First-principles data

- antiperovskite ZnCo3N: r2SCAN conventional cell volume (Z = 1) 51.51 Å³
- tetragonal Ag5FCl4 (space group I4/mmm): GFN1-xTB (tight binding) conventional cell volume 438.9 Å³, number of formula units Z 2
- monoclinic TlMgPS4 (space group C2/m): r2SCAN+rVV10 conventional cell volume 655.5 Å³, number of formula units Z 4
- La2Rh2In (space group P4/mbm): r2SCAN conventional cell volume 233.9 Å³, number of atoms in the cell 10
- trigonal RbTl3V2O7 (space group P3m1): r2SCAN conventional cell volume 240.8 Å³, number of formula units Z 1
- orthorhombic VNbSiGe (space group Pmm2): PET-MAD-S 1.6 (machine-learned potential) conventional cell volume 60.43 Å³, number of atoms in the cell 4
- monoclinic NaBiO2 (space group C2/c): r2SCAN conventional cell volume (Z = 4) 248.2 Å³, volume per atom 15.51 Å³
- rhombohedral Ga5P2As3 (space group R3m): PBE conventional cell volume (hexagonal axes, 30 atoms) 676.2 Å³